Simulation summary

Na<sub>2</sub>Ni<sub>2</sub>PaS<sub>4</sub> (C2/m) was studied in r²SCAN, where its net moment equals 0.0 μB per atom. BYF (I222) was studied in r²SCAN, where its net moment equals 0.0 μB per atom. Within r²SCAN, GeNaNpO<sub>5</sub> (C2/c) is found to have a net moment of 0.0 μB per atom. Within PBEsol, FeIrTiZn (F-43m) (++−− spin pattern) is found to have a net moment of 0.0 μB per atom. CuNi<sub>4</sub>Se<sub>5</sub> (Pnma) was studied in r2SCAN+rVV10, where its net moment equals 0.0 μB per atom. Ga<sub>3</sub>Sc<sub>5</sub> (P6<sub>3</sub>/mcm) was studied in PBE, where its net moment equals 0.0 μB per atom. Within r²SCAN, Co<sub>8</sub>VY<sub>3</sub> (R3m) is found to have a net moment of 0.7 μB per atom. CrF<sub>4</sub>Tl (C2/c) was studied in r2SCAN+U, where its net moment equals 0.0 μB per atom. AmCrO<sub>6</sub> (C2) was studied in r2SCAN+rVV10, where its net moment equals 0.4 μB per atom. CuO<sub>5</sub>Pd<sub>4</sub> (Ama2) was studied in r2SCAN+U, where its net moment equals 0.0 μB per atom. Within r2SCANh, Ba3SrSn4O12 (Pmmm) is found to have a net moment of 0.0 μB per atom. CeMnRbTe<sub>3</sub> (Cmcm) was studied in r2SCAN+rVV10, where its net moment equals 0.0 μB per atom.